Computed values

Within r2SCAN with HSE06 band edges, cubic ZrAuIn [F-43m, No. 216] is found to have a p-type limit of EF − EV of -0.24 eV and an n-type doping limit below the CBM of -0.75 eV.
Within r2SCAN, a nearest-neighbor Hf_Al–Ca_Al pair in AlN is found to have a lowest energy found at a separation of 4.37 Å relative to the nearest-neighbor pair (charge state 0) of 0.20 eV.
Within r2SCAN+rVV10, monoclinic Tl2CaUSe4 [P2/m, No. 10] is found to have a valence band effective density of states Nv at 300 K of 6.9e+19 per cm³, a splitting between the top valence band and the next same-spin band of 0.29 eV and a magnitude of the VBM offset between spin channels of 0.33 eV.
Within r2SCAN+rVV10, orthorhombic Rb3SbTe4(102) [Pnma, No. 62] is found to have a surface energy σ of 0.3 J/m^2.